Computed values

Calculations on the tetragonal AgInS2 (103)/tetragonal AgInSe2 (103) interface, lattice match 3 with r²SCAN+rVV10 (remark: not checked against measurements) yield a valence offset (film less substrate) of -0.24 eV and a conduction offset (film less substrate) of 0.21 eV.
Calculations on La2Pd2SbP [P-6m2, hexagonal] with r2SCAN yield a colour CIELAB (L*) of 73, a colour CIELAB (a*) of 1, a colour CIELAB (b*) of 7 and a colour CIELAB (C*) of 7.